Crystal, Space group, Case, Theory, Remark, Dissolution energy at saturation [eV], Volume difference relative to the pure host [Å³ per solute atom]
FeSi2, P4/mmm, dilute Sc solute, DFT (r2SCAN), it replaces Si, 2.20, 9.6
φ-Mn3Al10, -, dilute Se impurity, DFT (r2SCAN), it replaces Al, 2.32, 6.3
rock salt hafnium nitride, Fm-3m, dilute F_N, DFT (r2SCAN), -, 2.78, 4.5